Computed values

K2CeF6 (space group P-62m) | r2SCAN+rVV10 | EFG asymmetry parameter η at K: 0.00 | ³⁹K quadrupole coupling constant CQ: 3.59 MHz